Calculated properties

r2SCAN meta-GGA gives intermetallic PdAu5Bi4 in No. 79 (remark: metallic, and in good metals electrons carry most of the heat) a Pugh's ratio B/G of 6.02, a longitudinal sound velocity v_L of 2.71 km s⁻¹, a shear sound velocity of 1.00 km s⁻¹, a Debye sound velocity v_D of 1.14 km s⁻¹, a T_Debye of 119 K and a glass limit of κ_lat of 0.32 W/(m K).

r2SCAN meta-GGA gives strontium nickel gold arsenide (Sr2NiAuAs2) in No. 187 (remark: metallic, and in good metals electrons carry most of the heat) a Pugh's ratio B/G of 1.92, a longitudinal sound velocity v_L of 4.08 km s⁻¹, a shear sound velocity of 2.26 km s⁻¹, a Debye sound velocity v_D of 2.52 km s⁻¹, a T_Debye of 262 K and a glass limit of κ_lat of 0.59 W/(m K).

r2SCAN meta-GGA gives intermetallic Sc8Co2Ag in No. 44 (remark: metallic, and in good metals electrons carry most of the heat) a Pugh's ratio B/G of 2.06, a longitudinal sound velocity v_L of 5.13 km s⁻¹, a shear sound velocity of 2.78 km s⁻¹, a Debye sound velocity v_D of 3.11 km s⁻¹, a T_Debye of 339 K and a glass limit of κ_lat of 0.80 W/(m K).

r2SCAN+rVV10 gives C11H18O4 in No. 4 a Pugh's ratio B/G of 1.94, a longitudinal sound velocity v_L of 3.81 km s⁻¹, a shear sound velocity of 2.11 km s⁻¹, a Debye sound velocity v_D of 2.35 km s⁻¹, a T_Debye of 348 K and a glass limit of κ_lat of 1.1 W/(m K).

r2SCAN meta-GGA gives Nd3Cu4Sn4 in Immm (remark: metallic, and in good metals electrons carry most of the heat) a Pugh's ratio B/G of 1.56, a longitudinal sound velocity v_L of 4.39 km s⁻¹, a shear sound velocity of 2.58 km s⁻¹, a Debye sound velocity v_D of 2.86 km s⁻¹, a T_Debye of 305 K and a glass limit of κ_lat of 0.68 W/(m K).

r2SCAN meta-GGA predicts that intermetallic LaMgZr2 in No. 99 (remark: metallic, and in good metals electrons carry most of the heat) has a Pugh's ratio B/G of 1.96, a longitudinal sound velocity v_L of 4.04 km s⁻¹, a shear sound velocity of 2.23 km s⁻¹, a Debye sound velocity v_D of 2.48 km s⁻¹, a T_Debye of 248 K and a glass limit of κ_lat of 0.53 W/(m K).

r2SCAN meta-GGA predicts that strontium vanadium nitride (Sr3VN3) in No. 63 has a Pugh's ratio B/G of 1.88, a longitudinal sound velocity v_L of 5.40 km s⁻¹, a shear sound velocity of 3.01 km s⁻¹, a Debye sound velocity v_D of 3.35 km s⁻¹, a T_Debye of 376 K and a glass limit of κ_lat of 0.90 W/(m K).

r2SCAN meta-GGA predicts that intermetallic Ti2RhAuAl2 in No. 187 (remark: metallic, and in good metals electrons carry most of the heat) has a Pugh's ratio B/G of 2.71, a longitudinal sound velocity v_L of 5.29 km s⁻¹, a shear sound velocity of 2.63 km s⁻¹, a Debye sound velocity v_D of 2.95 km s⁻¹, a T_Debye of 352 K and a glass limit of κ_lat of 0.94 W/(m K).

r2SCAN+rVV10 predicts that ordered Hg0.5Cd0.5Te in No. 31 has a Pugh's ratio B/G of 3.30, a longitudinal sound velocity v_L of 2.96 km s⁻¹, a shear sound velocity of 1.38 km s⁻¹, a Debye sound velocity v_D of 1.55 km s⁻¹, a T_Debye of 142 K and a glass limit of κ_lat of 0.30 W/(m K).

r2SCAN+U gives MgMoF6 in R-3 a Pugh's ratio B/G of 0.85, a longitudinal sound velocity v_L of 3.91 km s⁻¹, a shear sound velocity of 2.64 km s⁻¹, a Debye sound velocity v_D of 2.89 km s⁻¹, a T_Debye of 363 K and a glass limit of κ_lat of 0.91 W/(m K).

r2SCAN meta-GGA gives sodium samarium titanium oxide (NaSmTiO4) in No. 129 a Pugh's ratio B/G of 2.18, a longitudinal sound velocity v_L of 6.17 km s⁻¹, a shear sound velocity of 3.29 km s⁻¹, a Debye sound velocity v_D of 3.67 km s⁻¹, a T_Debye of 469 K and a glass limit of κ_lat of 1.3 W/(m K).

r2SCAN+rVV10 gives barium bismuth phosphide (Ba3BiP) in No. 62 a Pugh's ratio B/G of 2.33, a longitudinal sound velocity v_L of 3.00 km s⁻¹, a shear sound velocity of 1.56 km s⁻¹, a Debye sound velocity v_D of 1.75 km s⁻¹, a T_Debye of 149 K and a glass limit of κ_lat of 0.28 W/(m K).

r2SCAN+U gives NaCaMn2(HPO4)2(PO4) in C2/c a Pugh's ratio B/G of 2.20, a longitudinal sound velocity v_L of 6.61 km s⁻¹, a shear sound velocity of 3.52 km s⁻¹, a Debye sound velocity v_D of 3.93 km s⁻¹, a T_Debye of 522 K and a glass limit of κ_lat of 1.5 W/(m K).

r2SCAN meta-GGA gives intermetallic La4CoIn12 in No. 229 (remark: metallic, and in good metals electrons carry most of the heat) a Pugh's ratio B/G of 1.54, a longitudinal sound velocity v_L of 3.80 km s⁻¹, a shear sound velocity of 2.24 km s⁻¹, a Debye sound velocity v_D of 2.48 km s⁻¹, a T_Debye of 251 K and a glass limit of κ_lat of 0.53 W/(m K).

r2SCAN meta-GGA gives Cu2PtO5 in C2/c a Pugh's ratio B/G of 2.47, a longitudinal sound velocity v_L of 5.87 km s⁻¹, a shear sound velocity of 3.01 km s⁻¹, a Debye sound velocity v_D of 3.37 km s⁻¹, a T_Debye of 462 K and a glass limit of κ_lat of 1.4 W/(m K).

r2SCAN meta-GGA gives intermetallic La3Rh2CuIn3 in No. 189 (remark: metallic, and in good metals electrons carry most of the heat) a Pugh's ratio B/G of 2.94, a longitudinal sound velocity v_L of 3.80 km s⁻¹, a shear sound velocity of 1.84 km s⁻¹, a Debye sound velocity v_D of 2.07 km s⁻¹, a T_Debye of 216 K and a glass limit of κ_lat of 0.51 W/(m K).